- Ba2CmReO6 [Fm-3m]: r2SCAN meta-GGA Ba 5d contribution to N(EF) in states per eV per Ba atom 0.089, Cm 6d partial density of states at the Fermi level per eV per Cm atom 0.052, Cm 5f partial density of states at the Fermi level per eV per Cm atom 0.13, Re 5d contribution to N(EF) in states per eV per Re atom 2.21, O 2p contribution to N(EF) in states per eV per O atom 0.20
- LaIrPtAl5 [Imm2]: r2SCAN meta-GGA La 5d contribution to N(EF) in states per eV per La atom 0.38, La 4f contribution to N(EF) in states per eV per La atom 0.096, Ir 5d contribution to N(EF) in states per eV per Ir atom 0.34, Pt 5d contribution to N(EF) in states per eV per Pt atom 0.14, Al 3p contribution to N(EF) in states per eV per Al atom 0.22
- Mg2Pd9As [P4/mmm]: r2SCAN meta-GGA Pd 4d contribution to N(EF) in states per eV per Pd atom 0.86, As 4s contribution to N(EF) in states per eV per As atom 0.019, As 4p contribution to N(EF) in states per eV per As atom 0.33
- ScO [P63/mmc]: r2SCAN meta-GGA Sc 3d contribution to N(EF) in states per eV per Sc atom 0.51, O 2p contribution to N(EF) in states per eV per O atom 0.045